Computed values

Calculations on tetragonal O8PaScV2 in I-4 with r2SCAN + SOC yield a spin magnetisation of 0.17 T.

Calculations on orthorhombic B2Br4Cl6N2P2 in Cmce with r2SCAN+rVV10 yield a nearest neighbours (B–N) of 1.54 Å, a nearest neighbours (P–N) of 1.56 Å, a nearest neighbours (P–Cl) of 1.97 Å and a nearest neighbours (B–Br) of 2.02 Å.

Calculations on antisite silver on the barium sublattice (Ag_Ba) in monoclinic AgBaScSe3 in P21/m with DD-RSH-CAM yield a transition level above valence band (0/-1) of 0.03 eV and a transition level below conduction band (0/-1) of 1.72 eV.

Calculations on VPd3 in P63/mmc with DFT (r2SCAN) yield a lattice constant a of 5.473 Å and a lattice constant c of 4.458 Å.

Calculations on YCuSnSe3 in P21/m with r2SCAN shifted to the HSE06 gap yield a refractive index at 589 nm (along b) of 3.33, a refractive index at 589 nm (at 5° from a) of 3.38 and a refractive index at 589 nm (nearly perpendicular to the ab plane) of 3.42.

Calculations on triclinic SSb4Se in P-1 with r2SCAN+rVV10 yield a lowest optical phonon at the zone centre (negative if imaginary) of 33.27 cm⁻¹.

With DFT (r2SCAN), we obtain for tetragonal Be2Cu2Ni in P4/mbm a formation energy of -0.06 eV per atom.

With r2SCAN+rVV10, we obtain for monoclinic sulfur in C2 a calculated least direct gap of 2.44 eV.

Calculations on mobile holes (h⁺) in orthorhombic Ca3Sn2Sr in Pmc21 with HSE06 + SOC yield a Seebeck coefficient at 300 K (doping 1e+18 per cm³) of 426 μV/K, a Seebeck coefficient at 300 K (doping 1e+19 per cm³) of 235 μV/K, a Seebeck coefficient at 300 K (doping 1e+20 per cm³) of 81 μV/K and a Seebeck coefficient at 300 K (doping 1e+21 per cm³) of 14 μV/K.

With DD-r2SCANH, we obtain for tetragonal MgN2Zr in I41/amd a calculated smallest direct gap of 1.773 eV.

With r2SCAN+rVV10, we obtain for a-B0.58Si0.27Al0.15O1.635 (remark: a learned potential made the glass) a harmonic heat capacity (100 K) of 0.315 J/(g K), a harmonic heat capacity (150 K) of 0.469 J/(g K), a harmonic heat capacity (200 K) of 0.604 J/(g K), a harmonic heat capacity (250 K) of 0.723 J/(g K), a harmonic heat capacity (300 K) of 0.825 J/(g K) and a harmonic heat capacity (400 K) of 0.988 J/(g K).

Calculations on a-Zn0.66Ga0.17Ge0.17O1.255 with r2SCAN+rVV10 (remark: a learned potential made the glass; this method failed its lab check; its conductivities tend to be low) yield a Allen-Feldman thermal conductivity at 300 K of 0.766 W/(m K) and a thermal diffusivity at 300 K of 0.289 mm²/s.

With Meep, on r2SCAN+rVV10 with the gap of HSE06, we obtain for tetragonal O8Sb4Zr in P-4b2 a wire-grid extinction ratio at 193 nm of 52.9 dB and a wire-grid transmittance at 193 nm of 27 %.

Calculations on Li2HfTa2Ir3Ga2As in Imm2 with hybrid DFT (HSE06) yield a net magnetic moment of 0.00 μB per atom.

Calculations on monoclinic Cu4Ga2La3 in C2/m with DFT (r2SCAN) yield a states at the Fermi level per eV per atom of its element (La 5d) of 0.95, a states at the Fermi level per eV per atom of its element (La 4f) of 0.13, a states at the Fermi level per eV per atom of its element (Cu 3d) of 0.10, a states at the Fermi level per eV per atom of its element (Ga 4s) of 0.040 and a states at the Fermi level per eV per atom of its element (Ga 4p) of 0.97.

Calculations on orthorhombic strontium orthostannate in Cmce with DFT (r2SCAN) yield a hole mass (along b) of 3.6 m_e, a hole mass (along c) of 7.3 m_e and a hole mass (along a) of 8.2 m_e.